When SrZn2GaSi in I4mm is calculated with LAK, the DOS near EF (about ±0.2 eV) is 0.230 states/eV per atom.